Computed values

rhodium orthovanadate (space group C2/m)
functional: r2SCAN+U
net magnetic moment μ: 0.00 Bohr magnetons per atom

Cr2V (space group I4/mmm), (001) surface, d_slab = 8.6 Å
functional: LDA
net magnetic moment μ: 0.61 Bohr magnetons per atom